Simulation summary

At the r²SCAN level, SnPt₁₄Pd [Amm2, #38] shows a Sn 5p orbital occupancy per atom of 2.6 and a centroid of the occupied Sn 5p PDOS (E_F = 0) of -5.22 eV. According to r²SCAN, In₂Pt₉Sc [P4/mmm, #123] has an In 5p orbital occupancy per atom of 2.1 and a centroid of the occupied In 5p PDOS (E_F = 0) of -4.72 eV. At the r2SCAN+rVV10 level, SnCd₂Cs₃Cl₉ [P3̄m1, #164] shows a Cs 5p orbital occupancy per atom of 6.0, an occupied Cs 5p band centre relative to the VBM of -7.64 eV, a Cd 4d orbital occupancy per atom of 10, an occupied Cd 4d band centre relative to the VBM of -8.18 eV, a Sn 5s orbital occupancy per atom of 1.9 and an occupied Sn 5s band centre relative to the VBM of -4.71 eV. At the r²SCAN level, MoNbTa [Fmm2, #42] shows a Ta 5d orbital occupancy per atom of 4.0, a centroid of the occupied Ta 5d PDOS (E_F = 0) of -1.89 eV, a Nb 4d orbital occupancy per atom of 4.2, a centroid of the occupied Nb 4d PDOS (E_F = 0) of -1.83 eV, a Mo 4d orbital occupancy per atom of 5.2 and a centroid of the occupied Mo 4d PDOS (E_F = 0) of -2.15 eV. According to r²SCAN, Sr2MgRh2 [P4/mbm] has a Rh 4d orbital occupancy per atom of 8.9 and a centroid of the occupied Rh 4d PDOS (E_F = 0) of -1.58 eV. According to r2SCAN+rVV10, Nb₅S₈ [C2/m, #12] has a Nb 4d orbital occupancy per atom of 4.2, a centroid of the occupied Nb 4d PDOS (E_F = 0) of -3.08 eV, a S 3p orbital occupancy per atom of 4.4 and a centroid of the occupied S 3p PDOS (E_F = 0) of -3.86 eV. According to r²SCAN, KLu(SeO4)2 [R-3] has a K 3p orbital occupancy per atom of 6.0, an occupied K 3p band centre relative to the VBM of -10.67 eV, a Lu 5d orbital occupancy per atom of 1.1, an occupied Lu 5d band centre relative to the VBM of -3.19 eV, a Lu 4f orbital occupancy per atom of 14 and an occupied Lu 4f band centre relative to the VBM of -1.54 eV. At the r2SCAN+U level, CuCd2(AsO4)2 [P-1] shows an As 4p orbital occupancy per atom of 1.2, an occupied As 4p band centre relative to the VBM of -4.76 eV, an O 2p orbital occupancy per atom of 5.1 and an occupied O 2p band centre relative to the VBM of -2.66 eV. According to r²SCAN, Ga₂Au₆Cu [C2/m, #12] has a Cu 3d orbital occupancy per atom of 9.8, a centroid of the occupied Cu 3d PDOS (E_F = 0) of -2.93 eV, an Au 5d orbital occupancy per atom of 9.7, a centroid of the occupied Au 5d PDOS (E_F = 0) of -4.81 eV, a Ga 4s orbital occupancy per atom of 1.4 and a centroid of the occupied Ga 4s PDOS (E_F = 0) of -7.04 eV. According to r²SCAN, VCoGa [P-62m] has a V 3d orbital occupancy per atom of 3.9, a centroid of the occupied V 3d PDOS (E_F = 0) of -2.04 eV, a Co 3d orbital occupancy per atom of 7.9, a centroid of the occupied Co 3d PDOS (E_F = 0) of -2.06 eV, a Ga 4s orbital occupancy per atom of 1.1 and a centroid of the occupied Ga 4s PDOS (E_F = 0) of -7.70 eV. At the r2SCAN+rVV10 level, Cr₂SeSCl₂ [Pmm2, #25] shows a Cl 3p orbital occupancy per atom of 5.4 and an occupied Cl 3p band centre relative to the VBM of -3.14 eV. According to r2SCAN+rVV10, CdAl4Sb4S [R3m] has a Cd 4d orbital occupancy per atom of 10, an occupied Cd 4d band centre relative to the VBM of -8.88 eV, an Al 3p orbital occupancy per atom of 1.9, a Sb 5s orbital occupancy per atom of 1.4, an occupied Sb 5s band centre relative to the VBM of -9.42 eV and a Sb 5p orbital occupancy per atom of 3.7.